Calculated properties

Cl6IrRb2Tl (Pmmn, orthorhombic) by r2SCAN+rVV10 => E_form -1.47 eV/atom
O3-type sodium ferrite by r2SCAN+U => average iron spin moment with its induced spin polarisation included 5 μB
LaHI2 (R3m) by r2SCAN+SOC => VB spin splitting 2 meV, magnitude of the conduction-band spin splitting 0.00 meV
Al2AuGaLa (Imm2, orthorhombic) by r2SCAN meta-GGA => shear modulus G 47.9 GPa, modulus of elasticity 122 GPa, Poisson's ratio ν 0.28, crystal density 7.37 g/cm³, inverse volume compressibility 90.5 GPa, Ranganathan–Ostoja-Starzewski anisotropy index 0.24
C5H15Cl2NPW (P-1) by r2SCAN+rVV10 => m_e* (9° from [100]) 2.8 mₑ, effective electron mass at 16° to the [01−1] direction 8.5 mₑ, effective electron mass at 16° to the [111] direction 20 mₑ
MgAg2SnSe4 (I-42m) by HSE06 hybrid DFT => calculated minimum vertical band gap 1.061 eV
PdC8O2N2H10I2 (P-1, triclinic) by r2SCAN+rVV10 => E_hull 296 meV atom⁻¹, cohesive energy E_c 4.47 eV/atom, crystal density 2.75 g/cm³, ΔE_f with SOC -0.158 eV/atom
La2Mg4NiCu (Amm2) by r2SCAN meta-GGA => E_form -0.19 eV/atom
Fe4Zn5 (I4/mmm, tetragonal) by r2SCAN meta-GGA => average QTAIM charge of Fe 0.09 e, average QTAIM charge of Zn -0.07 e
molybdenum dioxide (MoO2) (Pnma, orthorhombic), neutral Mo monovacancy, under molybdenum-rich conditions by r2SCAN+U => ΔE_f 3.15 eV
MoxCr1−xSi2 (x = 0.238) (P6222, hexagonal), random-alloy phase by HSE06 hybrid DFT => band gap from the valence band maximum to the conduction band edge at K 1.52 eV
C20F28MgN2 (P-1, triclinic) by r2SCAN meta-GGA => electronic band gap at the r2SCAN level without SOC 4.06 eV
TiCoPd2 (P4/mmm) by r2SCAN meta-GGA => volume 13.8 Å³ per atom
Ca2Si3Zn (Imm2, orthorhombic) by r2SCAN meta-GGA => n(Zn 3d) per atom summed over filled states 9.9, normalized first moment of the occupied Zn 3d projected density of states about E_F -7.76 eV, n(Si 3p) per atom summed over filled states 3.6, normalized first moment of the occupied Si 3p projected density of states about E_F -3.13 eV
T′-La2O4Pd, at the lattice parameters of La2CuO4 by vdW-DF2 => DOS within ~0.2 eV of E_F 0.512 states/eV per atom
AlAs2Ga3N2 (P3m1, trigonal) by DFT (PBEsol) => softest optical mode frequency at q = 0 (negative if unstable) 46.71 1/cm
KCoMnCl5 (C2/c) by r2SCAN+U+rVV10 => average QTAIM charge of K 0.87 e, average QTAIM charge of Co 1.23 e, average QTAIM charge of Mn 1.47 e, average QTAIM charge of Cl -0.72 e
Ag2GaS4Y (P1, triclinic), interstitial H atom, at the chemical potential limit most favorable to the defect by r2SCAN with HSE06 band edges => formation energy (charge +1, Fermi level at VBM) 0.18 eV, formation energy (charge -1, Fermi level at VBM) 2.73 eV
AgCu2Li10Zn (C2, monoclinic) by r2SCAN meta-GGA => crystal density 2.835 g/cm³, mean distance to the closest neighbouring atom 2.638 Å, unit-cell parameter a 4.912 Å, b lattice parameter 19.62 Å, c 4.911 Å, lattice angle β of the conventional cell 113.8 deg
wolframite-type indium vanadate (P2/c, monoclinic), vanadium self-interstitial by r2SCAN with HSE06 band edges (remark: further charges may be stable) => number of unpaired electrons in the +5 charge state 0.00, number of unpaired electrons in the +4 charge state 1, number of unpaired electrons in the +3 charge state 2, number of unpaired electrons in the +2 charge state 3, number of unpaired electrons in the +1 charge state 2
Ba2Au6SnSb (C2/m) by r2SCAN meta-GGA => n(Ba 5p) per atom summed over filled states 6.0, normalized first moment of the occupied Ba 5p projected density of states about E_F -13.97 eV, n(Au 5d) per atom summed over filled states 9.8, normalized first moment of the occupied Au 5d projected density of states about E_F -4.53 eV, n(Sn 5s) per atom summed over filled states 1.6, normalized first moment of the occupied Sn 5s projected density of states about E_F -7.65 eV
Ni2Pr (Fd-3m, cubic) by r2SCAN meta-GGA (remark: without LO-TO splitting) => highest phonon wavenumber at q = 0 (without LO–TO splitting) 209 1/cm
calcium selenate (CaSeO4) (P6422, hexagonal) by r2SCAN meta-GGA => calculated E_g^dir 4.72 eV
TaMoC (P3m1) by r2SCAN meta-GGA => average interband ε₂ between 800 and 2500 nm 23
AcLiNpO5 (C2/c, monoclinic) by r2SCAN meta-GGA => electron DOS mass m_de 13 mₑ, CB effective density of states at 300 K 1.1e+21 cm^-3, ΔE to next CB (same spin) 0.03 eV, m*_DOS,h 37 mₑ, valence band effective density of states N_v at 300 K 5.6e+21 cm^-3, valence-band separation E_v1 − E_v2 within the VBM spin channel 0.50 eV
MnMoPt6 (P4/mmm, tetragonal) by r2SCAN meta-GGA => elastic constant C11 355 GPa, elastic constant C12 200 GPa, elastic constant C13 201 GPa, elastic constant C33 342 GPa, elastic constant C44 129 GPa, elastic constant C66 129 GPa
Ga2InN4Sc (Cm, monoclinic) by DFT (PBEsol) => E_form -0.49 eV/atom
AgCuS (Pnma) by r2SCAN meta-GGA => elastic constant C44 20.7 GPa, elastic constant C55 9.8 GPa, elastic constant C66 11.1 GPa
C9H4N2O4Pb (P21/c, monoclinic) by r2SCAN+rVV10 => E_hull 168 meV atom⁻¹, cohesive energy E_c 5.59 eV/atom, crystal density 3.36 g/cm³, ΔE_f with SOC -0.427 eV/atom
AgIn4 (I41/a, tetragonal) by PET-OMat-S (machine-learned potential) => compression modulus 37 GPa
Gd2O4Sr (Pnma, orthorhombic) by r2SCAN meta-GGA => mean onsite force constant of the strontium atoms 107 N/m, mean onsite force constant of the gadolinium atoms 230 N/m, mean onsite force constant of the oxygen atoms 130 N/m
Ba2HfSe2S2 (I4/mmm) by HSE06+SOC => intrinsic Seebeck coefficient along the a axis at 600 K -915 uV/K, intrinsic Seebeck coefficient along the a axis at 900 K -635 uV/K, undoped c-axis Seebeck coefficient at 600 K 1300 uV/K, undoped c-axis Seebeck coefficient at 900 K 979 uV/K